1. LaNi6Cu6 (Immm): DFT (r2SCAN) average QTAIM atomic volume of La 18.8 Å³, average QTAIM atomic volume of Ni 12.1 Å³, average QTAIM atomic volume of Cu 12.1 Å³
2. At₆Fr₂GdLi (Fm3̄m): r²SCAN+rVV10 average QTAIM atomic volume of Fr 48.0 Å³, average QTAIM atomic volume of Li 4.2 Å³, average QTAIM atomic volume of Gd 18.8 Å³, average QTAIM atomic volume of At 56.9 Å³
3. Y2ReC2 (Pnma): DFT (r2SCAN) average QTAIM atomic volume of Y 14.9 Å³, average QTAIM atomic volume of Re 23.2 Å³, average QTAIM atomic volume of C 15.1 Å³
4. Y$_{4}$SiTeS$_{2}$ (P2/m): DFT (r2SCAN) average QTAIM atomic volume of Y 16.1 Å³, average QTAIM atomic volume of Si 34.0 Å³, average QTAIM atomic volume of Te 37.6 Å³, average QTAIM atomic volume of S 29.2 Å³
5. Cs$_{2}$ZrBi$_{2}$ (Ibam): r²SCAN+rVV10 average QTAIM atomic volume of Cs 45.4 Å³, average QTAIM atomic volume of Zr 20.1 Å³, average QTAIM atomic volume of Bi 64.4 Å³
6. Tl6MgBr8 (Fm-3m): r²SCAN+rVV10 average QTAIM atomic volume of Tl 33.0 Å³, average QTAIM atomic volume of Mg 6.2 Å³, average QTAIM atomic volume of Br 38.2 Å³
7. C$_{30}$H$_{22}$Cl$_{4}$CuN$_{8}$O$_{4}$ (P-1): r²SCAN+rVV10 average QTAIM atomic volume of Cu 9.3 Å³, average QTAIM atomic volume of C 8.8 Å³, average QTAIM atomic volume of O 15.3 Å³, average QTAIM atomic volume of N 13.3 Å³, average QTAIM atomic volume of H 6.3 Å³, average QTAIM atomic volume of Cl 31.1 Å³
8. Au$_{5}$Al$_{2}$Bi (Immm): DFT (r2SCAN) average QTAIM atomic volume of Au 24.3 Å³, average QTAIM atomic volume of Al 6.6 Å³, average QTAIM atomic volume of Bi 22.9 Å³